La₂AgZn [#123]
functional: r2SCAN
total magnetic moment: 0.33 μB per formula unit